Simulation summary

According to r2SCAN+rVV10, NaY2O2 (I4/mmm) (remark: the magnetic order is undecided) has a total spin moment per formula unit of 0.91 μB.